Simulation summary

Task: estimate the r2SCAN+rVV10 result for SrEuBr₄ (P2/m).
Answer: electron mass (along b) 0.40 m_e, electron mass (at 5° from the normal to the bc plane) 0.62 m_e and electron mass (at 5° from c) 0.83 m_e

Q: What does r2SCAN shifted to the HSE06 gap give for Ta3Sb(PO4)6 (R3)?
A: The refractive index at 589 nm (across c) is 1.82 and the refractive index at 589 nm (along c) is 1.81.

Q: What does DFT (r2SCAN) give for LiCaPt₂Si₂ (P3̄m1)?
A: The reflectance (450 nm) is 59 %, the reflectance (550 nm) is 69 %, the reflectance (633 nm) is 67 % and the reflectance (650 nm) is 66 %.

Task: estimate the hybrid DFT (HSE06) result for HfTiMo₂O₁₀ (P1̄).
Answer: calculated smallest direct gap 3.919 eV and hole mass (harmonic mean over directions) 0.646 m_e

Task: estimate the LAK result for Sn₂SiSSe₅ (P3m1).
Answer: mean electron effective mass 0.51 electron masses

Task: estimate the HSEsol result for Cd32SnSe23S8 (Cm) (no spin).
Answer: calculated band gap 0.72 eV

Q: What does r2SCAN+U+rVV10 give for CsV2I8 (P-1)?
A: The calculated band gap is 0.00 eV.

Task: estimate the r2SCAN+rVV10 with HSE06 band edges result for Ti(0001) on YF3(111) (β-YF3 structure).
Answer: electron barrier 2.99 eV